Formula, Space group, Functional, Result
Mg4Nb4Fe3RuNi4, P-43m, BEEF-vdW, volume of the unit cell 228.8 Å³; number of formula units Z 1
InBAl6N8, P3m1, PET-MAD-S 1.6 (machine-learned potential), volume of the unit cell 167.6 Å³; number of formula units Z 1
Y14H3O14F11, R3, r2SCAN meta-GGA, volume of the unit cell (hexagonal axes) 1644 Å³; number of formula units Z 3; volume per atom 13.05 Å³
Si3GeO8, P2, MACE-MPA-0 (machine-learned potential), volume of the unit cell 99.57 Å³; number of formula units Z 1; volume per atom 8.298 Å³